{"formula": "Hf2CoIrAs2", "sg": "Pm", "xc": "r²SCAN", "5d orbital population per Hf atom (occupied states)": 3.0, "DOS-weighted average of E − E_VBM over occupied Hf 5d states [eV]": -2.66, "3d orbital population per Co atom (occupied states)": 8.0, "DOS-weighted average of E − E_VBM over occupied Co 3d states [eV]": -1.55, "5d orbital population per Ir atom (occupied states)": 8.0, "DOS-weighted average of E − E_VBM over occupied Ir 5d states [eV]": -3.09}
{"formula": "DyCuIn", "sg": "P-62m, no. 189", "xc": "r²SCAN", "5d orbital population per Dy atom (occupied states)": 2.2, "Dy 5d-band center vs. E_F (occupied states) [eV]": -2.16, "3d orbital population per Cu atom (occupied states)": 9.7, "Cu 3d-band center vs. E_F (occupied states) [eV]": -3.33, "5s orbital population per In atom (occupied states)": 1.2, "In 5s-band center vs. E_F (occupied states) [eV]": -5.92}
{"formula": "Zr2Cu2Ag", "sg": "P4/mbm, no. 127", "xc": "r²SCAN", "4d orbital population per Zr atom (occupied states)": 3.2, "Zr 4d-band center vs. E_F (occupied states) [eV]": -2.03, "3d orbital population per Cu atom (occupied states)": 9.6, "Cu 3d-band center vs. E_F (occupied states) [eV]": -3.69, "4d orbital population per Ag atom (occupied states)": 9.7, "Ag 4d-band center vs. E_F (occupied states) [eV]": -5.02}
{"formula": "Er3FeSi3", "sg": "C2/m", "xc": "r²SCAN", "5d orbital population per Er atom (occupied states)": 2.2, "Er 5d-band center vs. E_F (occupied states) [eV]": -2.27, "3d orbital population per Fe atom (occupied states)": 6.8, "Fe 3d-band center vs. E_F (occupied states) [eV]": -2.30, "3p orbital population per Si atom (occupied states)": 3.0, "Si 3p-band center vs. E_F (occupied states) [eV]": -2.88}